DFT results

compound; space group; theory; result
Ca₅CuGa₄; P4/mmm; r2SCAN meta-GGA; "energy above the convex hull 86 meV atom⁻¹; E_coh per atom 2.94 eV per atom; Fermi-level density of states 0.47 per eV per atom; Sommerfeld parameter γ from the bare DOS at EF 11.1 mJ/(mol K²); calculated density 3.78 g/cc"
SmPd₃S₄; Pm3̄n; r2SCAN meta-GGA; "energy above the convex hull 0.0 meV atom⁻¹; Fermi-level density of states 0.43 per eV per atom; Sommerfeld parameter γ from the bare DOS at EF 8.08 mJ/(mol K²); calculated density 6.58 g/cc"
ZrTi₂Al₄; I4/mmm; r2SCAN meta-GGA; "energy above the convex hull 31 meV atom⁻¹; E_coh per atom 4.69 eV per atom; Fermi-level density of states 0.54 per eV per atom; Sommerfeld parameter γ from the bare DOS at EF 8.82 mJ/(mol K²); calculated density 4.07 g/cc"
PdSbSe₃; P2₁/m; r2SCAN+rVV10; "energy above the convex hull 71 meV atom⁻¹; E_coh per atom 3.32 eV per atom; Fermi-level density of states 0.70 per eV per atom; Sommerfeld parameter γ from the bare DOS at EF 8.25 mJ/(mol K²); calculated density 6.67 g/cc; energy of formation including the spin-orbit interaction -0.249 eV per atom"
La4CoBi; C2/c; r2SCAN meta-GGA; "energy above the convex hull 96 meV atom⁻¹; E_coh per atom 4.19 eV per atom; Fermi-level density of states 0.72 per eV per atom; Sommerfeld parameter γ from the bare DOS at EF 10.20 mJ/(mol K²); calculated density 7.24 g/cc; energy of formation including the spin-orbit interaction -0.391 eV per atom"
Ca₂Au₃Zn₂; C2/m; r2SCAN meta-GGA; "energy above the convex hull 37 meV atom⁻¹; E_coh per atom 3.10 eV per atom; Fermi-level density of states 0.49 per eV per atom; Sommerfeld parameter γ from the bare DOS at EF 8.05 mJ/(mol K²); calculated density 9.26 g/cc; energy of formation including the spin-orbit interaction -0.624 eV per atom"
SrPdCuAl; R3m; r2SCAN meta-GGA; "energy above the convex hull 9 meV atom⁻¹; E_coh per atom 3.87 eV per atom; Fermi-level density of states 0.47 per eV per atom; Sommerfeld parameter γ from the bare DOS at EF 4.40 mJ/(mol K²); calculated density 5.40 g/cc"
Co₃Zn₄; I4/mmm; r2SCAN meta-GGA; "energy above the convex hull 70 meV atom⁻¹; E_coh per atom 2.86 eV per atom; Fermi-level density of states 0.39 per eV per atom; Sommerfeld parameter γ from the bare DOS at EF 6.44 mJ/(mol K²); calculated density 8.38 g/cc"
Sr₂Cu₄GaSn₃; P4̄m2; r2SCAN meta-GGA; "energy above the convex hull 42 meV atom⁻¹; E_coh per atom 3.52 eV per atom; Fermi-level density of states 0.41 per eV per atom; Sommerfeld parameter γ from the bare DOS at EF 9.7 mJ/(mol K²); calculated density 6.69 g/cc; energy of formation including the spin-orbit interaction -0.345 eV per atom"
ScAgIn; P6̄2m; r2SCAN meta-GGA; "energy above the convex hull 9 meV atom⁻¹; E_coh per atom 3.50 eV per atom; Fermi-level density of states 0.38 per eV per atom; Sommerfeld parameter γ from the bare DOS at EF 2.70 mJ/(mol K²); calculated density 7.19 g/cc"
BaGa₂Bi₂; I4/mmm; r2SCAN+rVV10; "energy above the convex hull 101 meV atom⁻¹; E_coh per atom 3.11 eV per atom; Fermi-level density of states 0.30 per eV per atom; Sommerfeld parameter γ from the bare DOS at EF 3.50 mJ/(mol K²); calculated density 7.91 g/cc; energy of formation including the spin-orbit interaction -0.427 eV per atom"
Sc3Pd2Zn9; Immm; r2SCAN meta-GGA; "energy above the convex hull 22 meV atom⁻¹; E_coh per atom 2.83 eV per atom; Fermi-level density of states 0.51 per eV per atom; Sommerfeld parameter γ from the bare DOS at EF 16.8 mJ/(mol K²); calculated density 6.91 g/cc"